Calculated properties

According to SevenNet-0+D3(BJ) (machine-learned potential), AuBiCl4 (Cmmm) has a cell volume (12 atoms) of 349.1 Å³.

At the r²SCAN level, Y5CoPd4 (P4/mmm) shows a cell volume (10 atoms) of 210.7 Å³ and a volume per atom of 21.07 Å³.

At the r2SCAN+rVV10 level, HfNi4Au (F-43m) shows a cell volume (Z = 4) of 304.1 Å³.

At the PET-OMat-S (machine-learned potential) level, TaCo2 (Fd-3m) shows a cell volume of 303.1 Å³ and a number of atoms in the cell of 24.

According to r²SCAN, Li2SnGeSe3S (Cm) has a cell volume of 387.2 Å³, a number of formula units Z of 2 and a volume per atom of 24.20 Å³.

At the PET-OMat-S (machine-learned potential) level, CrGa2O4 (Fd-3m) (remark: not the ground state) shows a cell volume (56 atoms) of 635.4 Å³ and a volume per atom of 11.35 Å³.

According to PBEsol, CdHg4Te5 (R3m) has a cell volume (hexagonal axes) of 1036 Å³ and a number of formula units Z of 3.

According to PBEsol, LuFeC2 (P4/nmm) has a cell volume (8 atoms) of 84.33 Å³.

At the SCAN+rVV10 level, In2PdNi (P4/mmm) shows a cell volume of 64.21 Å³ and a number of atoms in the cell of 4.

According to MACE-MPA-0 (machine-learned potential), HfWSn2O8 (Pmmm) has a cell volume of 152.2 Å³, a number of formula units Z of 1 and a volume per atom of 12.69 Å³.

According to r²SCAN, Ta3NbO6F6 (Pm) has a cell volume of 249.8 Å³ and a number of formula units Z of 1.

At the r²SCAN level, Ag2CdSe4 (I41/a) shows a cell volume (28 atoms) of 648.0 Å³.

At the PET-MAD-S 1.6 (machine-learned potential) level, CdHg3Se3Te (R3m) shows a cell volume (hexagonal axes) of 743.5 Å³ and a number of formula units Z of 3.

At the r²SCAN level, AgBi3S6 (P-1) shows a cell volume of 247.9 Å³ and a number of atoms in the cell of 10.

At the HSEsol level, Tl3TaS4 (I-43m) shows a cell volume (16 atoms) of 444.3 Å³.

At the PET-MAD-S 1.6 (machine-learned potential) level, TiMoSi2 (Pmc21) shows a cell volume of 113.8 Å³ and a number of atoms in the cell of 8.

According to PBE+U, rutile FeF2 (P42/mnm) has a cell volume of 77.28 Å³ and a number of formula units Z of 2.

According to r²SCAN, Hg-1223 (HgBa2Ca2Cu3O8) has a cell volume (Z = 1) of 238.7 Å³.

According to r²SCAN, AgCuNiSn (Pmm2) has a cell volume of 120.7 Å³ and a number of atoms in the cell of 8.

According to PBE+U, RbMnF5 (Pmc21) has a cell volume (Z = 4) of 466.2 Å³ and a volume per atom of 16.65 Å³.

According to r2SCAN+rVV10, LiCa2IBr2ClF (P-1) has a cell volume of 487.8 Å³, a number of formula units Z of 2 and a volume per atom of 30.49 Å³.

At the SevenNet-l3i5 (machine-learned potential) level, BaAgAlGa2 (Imm2) shows a cell volume of 234.3 Å³ and a number of atoms in the cell of 10.

At the HSE06 level, HfFeIrIn (F-43m) shows a cell volume (16 atoms) of 255.6 Å³ and a volume per atom of 15.98 Å³.

According to r²SCAN, TlCoS2 (R-3m) has a cell volume (hexagonal axes, Z = 3) of 224.4 Å³.